| Crystal | Space group | Case | Theory | Result |
|---|---|---|---|---|
| Ta2Nb3Mo4 | P-3m1 | - | r²SCAN | bulk elastic modulus 224 GPa |
| Hf6VBi2 | P-62m | - | r²SCAN | magnitude of e²qQ/h at the Bi site 26.4 MHz; frequency of the uppermost Bi NQR line 4.39 MHz |
| ScIn3N4 | P6_3mc | - | r²SCAN | mass density 6.05 g/cm3; energy relative to competing phases 80 meV atom⁻¹; cohesive energy (E_coh) 4.34 eV/atom |
| LiVS2 | P-3m1 | neutral V vacancy, V-rich | r²SCAN | unrelaxed formation energy E_f 4.89 eV |